Calculated properties

tetragonal Ir₇Mn₄P₆ in No. 139 / PBE / magnetic moment per formula unit 0.00 μB
MnGa2In6 in P-62m / PBEsol+SOC (remark: another spin order may be lower) / net moment 3.55 μB per formula unit
cubic Rb₂SbCl₆ in No. 225 / r2SCAN+rVV10 / magnetic moment 0.00 μB per formula unit
monoclinic Ni₅Co₂Fe₅ in No. 12 / HSE06 (remark: another spin order may be lower) / net magnetic moment per formula unit 22.30 μB
trigonal VCrCsI₆ in No. 149 / r2SCAN+U+rVV10 / net moment 6.00 μB per formula unit
trigonal Ca₂BaAs₂ in No. 164 / r2SCAN+rVV10 / total spin moment 0.00 μB per formula unit
orthorhombic Au₂Y₇Te₂ in No. 44 / PBE / total spin moment 0.00 μB per formula unit
monoclinic Al₈Mn₂Li in No. 14 / r²SCAN / total magnetic moment 0.00 μB per formula unit
orthorhombic perovskite InNdO₃ / r²SCAN (remark: 4f moments left out) / net magnetic moment 0.00 μB per formula unit
orthorhombic Fe₂MnO₄ in No. 74 / r2SCAN+U / net magnetic moment 5.00 μB/formula unit
triclinic V₁₅Mg₇LiPO₃₂ in No. 1 / r2SCAN+U / net moment per formula unit 3.00 μB
CaSO4 in P6222 / r²SCAN / magnetic moment per formula unit 0.00 μB